With PBEsol+DMFT, we obtain for Pd$_{4}$Ag (space group C2/m) a Sommerfeld coefficient γ of 21.540 mJ/(mol K²).

With r²SCAN, we obtain for Ca$_{2}$Pd$_{3}$As$_{2}$ (space group C2/m) an E above hull of 81 meV/atom, a cohesive energy of the solid of 4.04 eV/atom, a DOS at E$_{F}$ of 0.44 per eV per atom, a band-structure Sommerfeld coefficient γ$_{band}$ of 7.21 mJ/(mol K²) and a density ρ of 6.79 g/cc.

Calculations on Sc$_{2}$Cu$_{5}$Zn$_{12}$ (space group R$\bar{3}$m) with r²SCAN yield an E above hull of 3 meV/atom, a cohesive energy of the solid of 2.60 eV/atom, a DOS at E$_{F}$ of 0.38 per eV per atom, a band-structure Sommerfeld coefficient γ$_{band}$ of 16.9 mJ/(mol K²) and a density ρ of 7.33 g/cc.

Calculations on LaIrCuGa$_{5}$ (space group Imm2) with r²SCAN yield an E above hull of 57 meV/atom, a cohesive energy of the solid of 4.17 eV/atom, a DOS at E$_{F}$ of 0.34 per eV per atom, a band-structure Sommerfeld coefficient γ$_{band}$ of 6.48 mJ/(mol K²), a density ρ of 8.60 g/cc and a spin-orbit-corrected formation energy per atom of -0.518 eV/atom.

With r2SCAN+U, we obtain for La2NiO4 (space group P42/ncm) a phonon entropy at 50 K of 14.0 J/(mol K), a phonon entropy at 100 K of 49.7 J/(mol K), a phonon entropy at 200 K of 120.4 J/(mol K), a phonon entropy at 298 K of 175.0 J/(mol K), a phonon entropy at 600 K of 286.3 J/(mol K) and a phonon entropy at 1000 K of 372.4 J/(mol K).

Calculations on Ba$_{2}$YOsO$_{6}$ (space group Fm$\bar{3}$m) with r²SCAN yield a constant-volume heat capacity at 50 K of 49 J/(mol K), a constant-volume heat capacity at 100 K of 108 J/(mol K), a constant-volume heat capacity at 200 K of 174 J/(mol K), a constant-volume heat capacity at 298 K of 205 J/(mol K), a constant-volume heat capacity at 600 K of 236 J/(mol K) and a constant-volume heat capacity at 1000 K of 244 J/(mol K).

With PBEsol+DMFT, we obtain for VPt$_{3}$S$_{3}$Se$_{5}$ (space group P3m1) a Sommerfeld coefficient γ of 38.38 mJ/(mol K²).

Calculations on Cr$_{8}$InGa (space group P4/m) (+3% shear strain between [110] and [001]) with PBEsol+DMFT yield a Sommerfeld coefficient γ of 26.38 mJ/(mol K²).